Computed values

With HSE06 + SOC, we obtain for tetragonal Ba3Hf2Se7 [I4/mmm, No. 139] an intrinsic conductivity per unit relaxation time (σ/τ) at T = 600 K of 0.00093 ×10¹⁸ per Ω m s and an intrinsic conductivity per unit relaxation time (σ/τ) at T = 900 K of 0.037 ×10¹⁸ per Ω m s. Calculations on tetragonal Li4Ba2TlBi3 [P-4m2, No. 115] with HSE06 yield a computed band gap of 0.00 eV. Calculations on orthorhombic CaLa2AgAl3Ge2 [Amm2, No. 38] with rev-vdW-DF2 yield a volume of 23.1 Å³ per atom. With HSE06 + SOC, we obtain for hole carriers in rhombohedral Au4SnP10 [R3m, No. 160] a 900 K Seebeck coefficient when doped to 1e+18 carriers per cubic centimeter of -13 uV/K, a 900 K Seebeck coefficient when doped to 1e+19 carriers per cubic centimeter of -6 uV/K, a 900 K Seebeck coefficient when doped to 1e+20 carriers per cubic centimeter of 43 uV/K and a 900 K Seebeck coefficient when doped to 1e+21 carriers per cubic centimeter of 62 uV/K. With r²SCAN+U, we obtain for Cr(SO4)2 [R3] a magnetic moment per atom of 0.18 μB per atom. Calculations on cubic CaPd3Ti4O12 [Im-3, No. 204] with r2SCAN yield a K/G of 2.17, a P-wave velocity V_P of 8.00 km s⁻¹, a transverse elastic wave velocity v_t of 4.27 km s⁻¹, a mean acoustic wave velocity of 4.78 km s⁻¹, a Debye temperature of 649 K and a minimum lattice contribution to the thermal conductivity of 1.9 W m-1 K-1. Calculations on an O_i center in monoclinic Pb2Ti3O8 [C2/m, No. 12] with HSE06 yield a (0/2-) charge transition level above the VBM of 1.02 eV and a (0/2-) charge transition level below the CBM of 1.80 eV. With r²SCAN+U, we obtain for monoclinic Pb2PaMoO6 [C2/m, No. 12] a mean atoms-in-molecules (AIM) charge on Pb of 1.37 e, a mean atoms-in-molecules (AIM) charge on Pa of 2.89 e, a mean atoms-in-molecules (AIM) charge on Mo of 2.00 e and a mean atoms-in-molecules (AIM) charge on O of -1.27 e. Calculations on orthorhombic CaCdSiO4 [Pnma, No. 62] with r2SCAN yield a formation energy relative to the convex hull of 0.0 meV/atom, an atomisation energy per atom of 5.46 eV/atom and a density of 4.30 g/cc. Calculations on a Ti_Al center in Rh2O3(II)-type alumina with r²SCAN with HSE06 band edges yield a luminescence band width at 300 K for capture of a hole by the defect with charge 0 of 0.75 eV. With r2SCAN, we obtain for tetragonal Y2Pt3CuSn4 [P-4m2, No. 115] an average Bader volume of Y of 17.3 Å^3, an average Bader volume of Pt of 26.8 Å^3, an average Bader volume of Cu of 16.0 Å^3 and an average Bader volume of Sn of 20.8 Å^3. With PBEsol+DMFT, we obtain for Hf substituting for Ti in TiCr2 [Fd-3m] (1 in 8) a maximum dynamically screened moment of a d shell in the paramagnetic state of 0.120 μB and an instantaneous d-shell moment (maximum over sites) of 1.997 μB.